crystal  space group  system  method  remark  result
a-La<sub>0.5</sub>Ti<sub>0.5</sub>O<sub>1.75</sub>  -  -  r2SCAN+rVV10  a learned potential made the glass; this method failed its lab check; its conductivities tend to be low  Allen-Feldman thermal conductivity at 300 K 0.797 W/(m K); thermal diffusivity at 300 K 0.347 mm²/s
L21 Pd<sub>2</sub>HfIn  -  -  r2SCANh  -  net magnetic moment 0.00 μB/atom
rhombohedral Ta<sub>7</sub>Pd<sub>6</sub>  R-3m  -  GGA-PBEsol  -  formation energy -0.22 eV/atom
Pna21 BiInO3(010) on F-43m ZnTe(110)  -  -  r2SCAN+rVV10  -  work of separation 1.00 J/m²; shortest distance across 1.94 Å; interface dipole -0.29 eV
orthorhombic rubidium hydrogen selenate (RbHSeO<sub>4</sub>)  P2<sub>1</sub>2<sub>1</sub>2<sub>1</sub>  -  r2SCAN shifted to the HSE06 gap  -  onset of direct absorption at 1 per μm 6.50 eV; calculated onset above band gap 0.50 eV; onset of direct absorption at 10 per μm 7.10 eV; direct absorption at 589 nm 0.00 per μm; efficiency of an ideal solar cell 0.5 μm thick by direct absorption 0.0 %
cubic Hf<sub>2</sub>MoIn(110) surface  Fm-3m  -  r2SCAN meta-GGA  -  surface energy 1.86 J/m2
C15 LaPt<sub>2</sub>  Fd-3m  -  r2SCAN meta-GGA  -  formation energy -1.16 eV/atom
orthorhombic CrGeON  Pmc2<sub>1</sub>  -  r2SCAN meta-GGA  has imaginary modes; without LO-TO splitting  highest zone-center phonon frequency 779 cm-1
LaSbSe  P4/nmm  -  r2SCAN+rVV10  -  unscreened plasma energy of free electrons 4.72 eV; least unscreened plasma energy over polarisations 0.33 eV; sunlight absorbed by an opaque piece 50 %; mean interband ε2 from 800 to 2500 nm 6.2
antiperovskite manganese copper nitride  -  -  r2SCAN meta-GGA  -  bulk modulus 133 GPa
triclinic Ag<sub>2</sub>PdCoF<sub>6</sub>(110) surface  P-1  6.4 Å thick  PBEsol+U  -  surface ionization energy 6.81 eV
tetragonal CrBe<sub>12</sub>  I4/mmm  -  r2SCAN meta-GGA  -  states at the Fermi level 0.19 per eV per atom
AgAlS2  P3m1  Bi substituting for S (4-fold site), 25% Bi  WC  -  calculated gap between filled and empty levels 0.000 eV
orthorhombic magnesium selenite (MgSeO<sub>3</sub>)  Pnma  point defect V<sub>O</sub>[0], 4c site (0.07, 0.25, 0.82), under O-rich conditions  r2SCAN meta-GGA  -  unrelaxed formation energy 3.70 eV; change of net moment 0.0 μB
rhombohedral Li<sub>2</sub>PdTeO<sub>6</sub>  R3  point defect Br<sub>Te</sub>, 1-in-4 replacement  r2SCAN meta-GGA  -  net spin moment of the cell 1 μB; largest spin moment on one atom 0.213 μB
Ta2NbWRu2  Cmmm, #65  +3% uniaxial strain along [001], other dimensions held  r2SCAN meta-GGA  -  lowest optical phonon at the zone centre (negative if imaginary) 94.45 cm⁻¹
tetragonal Ni<sub>2</sub>Pt<sub>9</sub>Au  P4/mmm  -  r2SCAN meta-GGA  -  states at the Fermi level 1.21 per eV per atom
monoclinic CrSiO2  P2/c  -  r2SCAN+U  -  resistivity times mean free path along worst axis 320 ×10⁻¹⁶ Ω m²
C5H6AgNO3  P21  -  r2SCAN+rVV10 shifted to the HSE06 gap  -  onset of direct absorption at 1 per μm 4.94 eV; calculated onset above band gap 0.07 eV; onset of direct absorption at 10 per μm 5.87 eV; direct absorption at 589 nm 0.00 per μm; efficiency of an ideal solar cell 0.5 μm thick by direct absorption 0.0 %
tetragonal Y<sub>4</sub>Pd  I-42d  -  r2SCAN meta-GGA  -  nearest neighbours (Y–Pd) 2.74 Å
monoclinic C<sub>6</sub>H<sub>8</sub>Cl<sub>2</sub>CuN<sub>2</sub>(100) surface  C2/m  H<sub>2</sub>Cl termination above 2 H, from the bulk band edges  HSE06 hybrid DFT  -  surface electron affinity 3.97 eV
PtMgIn  F-43m  -  GGA-PBEsol  -  density of states within about 0.4 eV of the Fermi level 0.429 states/eV per atom; highest zone-centre vibration of the computed cell 242.3 cm⁻¹
NiRuGe2  Pmc21  -  r2SCAN meta-GGA  -  states at the Fermi level per eV per atom of its element (Ni 3d) 0.15; states at the Fermi level per eV per atom of its element (Ru 4d) 0.20; states at the Fermi level per eV per atom of its element (Ge 4s) 0.011; states at the Fermi level per eV per atom of its element (Ge 4p) 0.078
tetragonal ScInGa<sub>2</sub>  P4/mmm  -  r2SCAN meta-GGA  -  elastic constant (C11) 122 GPa; elastic constant (C12) 53.1 GPa; elastic constant (C13) 46.5 GPa; elastic constant (C33) 147 GPa; elastic constant (C44) 26.5 GPa; elastic constant (C66) 33.8 GPa
YCo2Si2  I4/mmm  -  r2SCAN meta-GGA  -  resistivity at 300 K (a) 16 μΩ cm; resistivity at 300 K (c) 7.9 μΩ cm
orthorhombic Sr<sub>2</sub>CuZrSe<sub>5</sub>  Cmc2<sub>1</sub>  -  r2SCAN+rVV10  -  mean Bader basin volume (Sr) 18.6 Å³; mean Bader basin volume (Cu) 13.9 Å³; mean Bader basin volume (Zr) 13.6 Å³; mean Bader basin volume (Se) 31.5 Å³
hexagonal BiPt<sub>3</sub>O<sub>8</sub>  P6<sub>3</sub>mc  -  r2SCAN meta-GGA  -  states at Fermi level with spin-orbit coupling 0.18 per eV per atom
tetragonal SrMgAsF  P4/nmm  -  r2SCAN shifted to the HSE06 gap  -  calculated onset above band gap 0.77 eV; onset of direct absorption at 10 per μm 3.47 eV; direct absorption at 589 nm 0.00 per μm; efficiency of an ideal solar cell 0.5 μm thick by direct absorption 5.1 %
hexagonal LaAgAs  P6<sub>3</sub>/mmc  -  optB88-vdW  -  volume 24.5 Å³/atom
ilmenite-type zinc metagermanate  -  -  AM05  -  calculated widest gap near the Fermi level 2.481 eV; calculated gap between filled and empty levels 2.481 eV
ScAsS3  Pnma  electrons  HSE06+SOC  -  Seebeck coefficient at 900 K (doping 1e+18 per cm³) -666 μV/K; Seebeck coefficient at 900 K (doping 1e+19 per cm³) -467 μV/K; Seebeck coefficient at 900 K (doping 1e+20 per cm³) -266 μV/K; Seebeck coefficient at 900 K (doping 1e+21 per cm³) -52 μV/K
Y3Sc  Imm2  -  r2SCAN meta-GGA  -  shear modulus 28.6 GPa; Young's modulus 70.3 GPa; Poisson ratio 0.23; density 4.11 g/cm³; hydrostatic bulk modulus 43.1 GPa; universal anisotropy index 0.07